Calculated properties

[GFN1-xTB (tight binding)] diamond-cubic Ge (Fd-3m): volume of the unit cell (8 atoms) = 195.0 Å³
[LAK] B2 RhAl: volume of the unit cell = 27.10 Å³, number of formula units Z = 1
[PBEsol] BaV2MoO8 (C2/m): volume of the unit cell (Z = 2) = 375.6 Å³
[PBEsol] tetragonal GaAl2NAs2 (I-4m2, tetragonal): volume of the unit cell = 211.5 Å³, number of formula units Z = 2
[PET-OMat-S (machine-learned potential)] orthorhombic Y2Pt2Ag (Immm, orthorhombic): volume of the unit cell (Z = 2) = 216.0 Å³
[r2SCAN] trigonal ordered Sn0.25Si0.75 (P3m1, trigonal): volume of the unit cell (4 atoms) = 93.80 Å³
[r2SCAN] orthorhombic LuCu2RhS4 (Pmc2_1, orthorhombic): volume of the unit cell = 281.0 Å³, number of formula units Z = 2
[r2SCAN] corundum-type In2O3: volume of the unit cell (hexagonal axes, 30 atoms) = 382.5 Å³
[SevenNet-0 (machine-learned potential)] cubic Gd3InC (Pm-3m, cubic): volume of the unit cell (Z = 1) = 123.7 Å³
[r2SCAN] monoclinic MoAl5 (C2/m, monoclinic): volume of the unit cell (12 atoms) = 184.4 Å³, volume per atom = 15.37 Å³
[r2SCAN] orthorhombic Ag2MgO2 (Ibam, orthorhombic): volume of the unit cell (20 atoms) = 349.2 Å³
[PBEsol] tetragonal Pt7AlGe2 (I4/mmm, tetragonal): volume of the unit cell = 313.3 Å³, number of atoms in the cell = 20, volume per atom = 15.66 Å³
[r2SCAN] Hf2S (P63/mmc): volume of the unit cell = 116.1 Å³, number of atoms in the cell = 6
[r2SCAN] In3GaSb4 (P-43m): volume of the unit cell (8 atoms) = 268.8 Å³
[PBE] rhombohedral CsSn2As2 (R-3m, rhombohedral): volume of the unit cell (hexagonal axes) = 478.8 Å³, number of atoms in the cell = 15
[r2SCAN] monoclinic CaSnGeO5 (C2/c, monoclinic): volume of the unit cell (Z = 4) = 411.5 Å³, volume per atom = 12.86 Å³
[r2SCAN] Mn2SnGe (P-1): volume of the unit cell = 1153 Å³, number of atoms in the cell = 64
[r2SCAN+rVV10] trigonal Na3NdBi2 (P-3m1, trigonal): volume of the unit cell (6 atoms) = 170.7 Å³
[r2SCAN] rhombohedral ZnBeS2 (R3m, rhombohedral): volume of the unit cell (hexagonal axes) = 203.8 Å³, number of atoms in the cell = 12
[r2SCAN] ScHfGaGe3 (Amm2): volume of the unit cell = 215.0 Å³, number of atoms in the cell = 12
[SevenNet-0 (machine-learned potential)] cubic HfNi5 (F-43m, cubic): volume of the unit cell (Z = 4) = 296.4 Å³
[PBEsol] TiNbRu2 (Fm-3m): volume of the unit cell (Z = 4) = 236.7 Å³
[OFR2] hexagonal Sc2HfO (P6_3/mmc, hexagonal): volume of the unit cell = 134.4 Å³, number of formula units Z = 2, volume per atom = 16.80 Å³
[r2SCAN] triclinic Rb4PdSi2O7 (P-1, triclinic): volume of the unit cell (14 atoms) = 264.3 Å³